Calculated properties

According to r2SCAN, BeZnSnPbAs4 [I-4] has a volume of the conventional unit cell of 388.9 Å³, a number of formula units Z of 2 and a volume per atom of 24.31 Å³.

At the r2SCAN level, UCo4B [P6/mmm] shows a volume of the conventional unit cell (12 atoms) of 143.4 Å³.

According to BLYP, Pd2Au [I4/mmm] has a volume of the conventional unit cell (6 atoms) of 104.6 Å³.

According to Tersoff (force field), B3 ZnO has a volume of the conventional unit cell of 94.33 Å³ and a number of formula units Z of 4.

At the GFN1-xTB (tight binding) level, Si5C [P-6m2] shows a volume of the conventional unit cell of 219.1 Å³ and a number of atoms in the cell of 12.

According to PET-MAD-S 1.6 (machine-learned potential), In8SeS7 [Cm] has a volume of the conventional unit cell of 802.2 Å³ and a number of formula units Z of 2.

At the r2SCAN+U level, V6O13 [Cm] shows a volume of the conventional unit cell of 435.5 Å³ and a number of atoms in the cell of 38.

At the PBE level, Ba2CaWO6 [I4/m] shows a volume of the conventional unit cell (20 atoms) of 303.0 Å³.

At the LDA level, Sc4Ag2AuAl [R-3m] shows a volume of the conventional unit cell (hexagonal axes, 24 atoms) of 440.9 Å³.

According to revPBE, BaZnP2O7 [P-1] has a volume of the conventional unit cell (Z = 2) of 326.0 Å³.

At the r2SCAN level, ZrMnIrSi [F-43m] shows a volume of the conventional unit cell of 229.0 Å³ and a number of atoms in the cell of 16.

At the r2SCAN level, LiAc3Ru2O9 [P-3m1] shows a volume of the conventional unit cell of 189.0 Å³ and a number of formula units Z of 1.

At the MACE-MPA-0 (machine-learned potential) level, Li6ZnO4 [P4_2/nmc] shows a volume of the conventional unit cell (22 atoms) of 205.5 Å³ and a volume per atom of 9.340 Å³.

According to PBEsol, HfTiNb2N4 [Pmm2] has a volume of the conventional unit cell of 82.99 Å³, a number of atoms in the cell of 8 and a volume per atom of 10.37 Å³.

According to HSE06+D3, BiMoO4Cl [C2/m] has a volume of the conventional unit cell (28 atoms) of 437.4 Å³.

At the optB88-vdW level, LuNi2Ga2C [I4/mmm] shows a volume of the conventional unit cell (12 atoms) of 180.0 Å³ and a volume per atom of 15.00 Å³.

At the PBEsol level, BeCd6Se7 [R3] shows a volume of the conventional unit cell (hexagonal axes, 42 atoms) of 1093 Å³ and a volume per atom of 26.03 Å³.

According to LDA, BaBeAsH [P3m1] has a volume of the conventional unit cell (4 atoms) of 69.63 Å³.

At the r2SCAN+rVV10 level, ZnC4N4H2S6 [Pbcn] shows a volume of the conventional unit cell (68 atoms) of 1101 Å³.

According to r2SCAN, BaPd2P3 [P2_1/c] has a volume of the conventional unit cell of 543.4 Å³, a number of atoms in the cell of 24 and a volume per atom of 22.64 Å³.

According to PET-OMat-S+D3(BJ) (machine-learned potential), double perovskite Cs2AgInBr6 has a volume of the conventional unit cell of 1346 Å³ and a number of formula units Z of 4.

At the PET-OMAD-S (machine-learned potential) level, Hg5STe4 [Imm2] shows a volume of the conventional unit cell of 650.7 Å³, a number of formula units Z of 2 and a volume per atom of 32.53 Å³.

At the PBEsol level, Ti3Mo [Amm2] shows a volume of the conventional unit cell of 129.0 Å³ and a number of atoms in the cell of 8.

According to r2SCAN, KLaZr2O6 [Imm2] has a volume of the conventional unit cell of 279.3 Å³, a number of formula units Z of 2 and a volume per atom of 13.96 Å³.

According to LDA, WSe2 [P-6m2] has a volume of the conventional unit cell (Z = 1) of 64.96 Å³.

According to r2SCAN+rVV10, BaLa2C6 [I4/mmm] has a volume of the conventional unit cell (Z = 2) of 333.0 Å³ and a volume per atom of 18.50 Å³.

At the PBEsol level, LaPdGa2 [Cmcm] shows a volume of the conventional unit cell (Z = 4) of 331.6 Å³ and a volume per atom of 20.73 Å³.

According to SCAN+rVV10, LuOsH6 [R-3m] has a volume of the conventional unit cell (hexagonal axes, 24 atoms) of 188.7 Å³ and a volume per atom of 7.862 Å³.

At the PBEsol level, BaCdO2 [R-3m] shows a volume of the conventional unit cell (hexagonal axes) of 194.5 Å³, a number of atoms in the cell of 12 and a volume per atom of 16.21 Å³.

At the PET-MAD-S 1.6 (machine-learned potential) level, AuCu [I4_1/amd] shows a volume of the conventional unit cell (Z = 4) of 118.2 Å³.

According to r2SCAN, Rh3Cu [P4/mmm] has a volume of the conventional unit cell of 52.95 Å³ and a number of atoms in the cell of 4.

At the r2SCAN level, NaCl-type PaAs shows a volume of the conventional unit cell of 193.3 Å³ and a number of formula units Z of 4.